With r2SCAN meta-GGA, we obtain for a neutral missing Cu atom (8-fold site) in YCu3Al2 (No. 65) (36-atom cell) a density of states within about 0.4 eV of the Fermi level of 0.389 states/eV per atom.